First-principles data

Br4 Mo1 (space group C2/m) (+1.6% uniaxial strain along [001], other dimensions held) was studied in PBEsol+DMFT, where its electronic specific heat coefficient Cel/T equals 24.715 mJ/(mol K²). Within PBEsol+DMFT, S6 Ta1 V2 (space group R-3) is found to have an electronic specific heat coefficient Cel/T of 39.537 mJ/(mol K²). Within PBEsol+DMFT, YRu (space group Pm-3m) (-2.25% uniaxial strain along [111]) is found to have an electronic specific heat coefficient Cel/T of 3.392 mJ/(mol K²). Ag3 Br2 Cl6 Cu1 (space group Cm) was studied in PBEsol+DMFT, where its electronic specific heat coefficient Cel/T equals 10.50 mJ/(mol K²).